Task: estimate the DFT-r2SCAN result for Zr on Si's site next to Zr on Si's site in alpha-quartz SiO2 [P3221].
Answer: (+/0) CTL above the VBM 0.00 eV and (0/-) CTL above the VBM 6.02 eV

Q: What does AFQMC give for tetragonal thallium tetrafluoroaluminate [P4/mmm, #123]?
A: The cohesive energy of the solid is 4.776 eV atom⁻¹.